DFT (r2SCAN) gives UPS in Imma, no. 74 a volume of the conventional unit cell of 486.5 Å³, a number of formula units Z of 8 and a volume per atom of 20.27 Å³.